Computed values

## YSc3Se2 [C2/m, No. 12]
r²SCAN results
E_hull: 83 meV per atom
E_coh: 4.74 eV per atom
Fermi-level density of states: 0.43 per eV per atom
Sommerfeld constant without mass enhancement: 6.00 mJ/(mol K²)
density: 4.65 g/cm³

## ZrZnSb2 [Amm2, No. 38]
r²SCAN results
E_hull: 65 meV per atom
E_coh: 3.48 eV per atom
Fermi-level density of states: 0.53 per eV per atom
Sommerfeld constant without mass enhancement: 5.04 mJ/(mol K²)
density: 7.39 g/cm³
formation energy with SOC: -0.422 eV per atom

## Si-Al-O-N glass (cation ratio Si:Al = 93:7, N/(N+O) = 0.91)
r²SCAN+rVV10 results
remark: a learned potential made the glass
phonon contribution to the entropy at 300 K: 1.21 k_B per atom
ZPE: 111 meV per atom

## BaCaInN [Cmcm, No. 63]
r²SCAN+rVV10 results
E_hull: 50 meV per atom
E_coh: 3.73 eV per atom
Fermi-level density of states: 0.33 per eV per atom
Sommerfeld constant without mass enhancement: 3.16 mJ/(mol K²)
density: 4.81 g/cm³

## AuSn4
r²SCAN results
volume change on formation from the elements: -0.192 %
formation energy: -34.60 kJ/mol
E(compound) − E(competing phases): 15.0 kJ/mol
Young's modulus: 40.3 GPa
B_0: 61 GPa
shear modulus (μ): 14 GPa

## TiTaMo2 [F-43m, No. 216]
r²SCAN results
lowest optical phonon frequency at Γ (imaginary shown as negative): 160.2 cm⁻¹
average linear thermal expansion coefficient at 300 K: 6.737 ppm/°C
Grüneisen coefficient at a temperature of 300 K: 1.726
C_p(300 K): 97.68 J/(mol K)
298.15 K entropy: 129.36 J/(mol K)

## Sr5Al2As6 [Pbam, No. 55]
r²SCAN+rVV10 results
heat capacity at constant volume (50 K): 113 J/(mol K)
heat capacity at constant volume (100 K): 224 J/(mol K)
heat capacity at constant volume (200 K): 290 J/(mol K)
heat capacity at constant volume (298 K): 308 J/(mol K)
heat capacity at constant volume (600 K): 320 J/(mol K)
heat capacity at constant volume (1000 K): 322 J/(mol K)

## Sr2Ag7In12 [P-6, No. 174]
r²SCAN results
E_hull: 38 meV per atom
E_coh: 2.70 eV per atom
Fermi-level density of states: 0.37 per eV per atom
Sommerfeld constant without mass enhancement: 18.3 mJ/(mol K²)
density: 7.66 g/cm³

## Ca2Y [P-3m1, No. 164]
r²SCAN results
E_hull: 93 meV per atom
E_coh: 2.67 eV per atom
Fermi-level density of states: 1.30 per eV per atom
Sommerfeld constant without mass enhancement: 9.21 mJ/(mol K²)
density: 2.38 g/cm³

## zircon-type ScAsO4 [I41/amd]
r²SCAN, quasi-harmonic to first order, at constant pressure, with the electrons' part, if any results
constant-pressure heat capacity C_p at 300 K computed with the r2SCAN functional: 108.6 J/(mol K)

## CoPt4Pd [P4/mmm, No. 123]
PBEsol+DMFT results
γ_el: 76.56 mJ/(mol K²)

## rock-salt NbC [Fm-3m], -1% biaxial strain in the (110) plane
PBEsol+DMFT results
γ_el: 1.788 mJ/(mol K²)
experiment: unstrained NbC (Fm-3m): Sommerfeld coefficient = 2.6 mJ/(mol K²) (low-temperature specific heat)

## IrCoGe2 [Fm-3m]
PBEsol+DMFT results
γ_el: 35.260 mJ/(mol K²)

## amorphous Hf82Sc13Mg5 oxide
r²SCAN+rVV10 results
remark: a learned potential made the glass
phonon contribution to the entropy at 300 K: 2.39 k_B per atom
ZPE: 67.8 meV per atom

## LaY2Al9 [R-3m, No. 166]
r²SCAN results
E_hull: 28 meV per atom
E_coh: 4.15 eV per atom
Fermi-level density of states: 0.44 per eV per atom
Sommerfeld constant without mass enhancement: 12.4 mJ/(mol K²)
density: 3.88 g/cm³

## Hf4Ni2AsP [Pm, No. 6]
r²SCAN results
E_hull: 3 meV per atom
E_coh: 6.07 eV per atom
Fermi-level density of states: 0.52 per eV per atom
Sommerfeld constant without mass enhancement: 9.84 mJ/(mol K²)
density: 11.75 g/cm³
formation energy with SOC: -0.948 eV per atom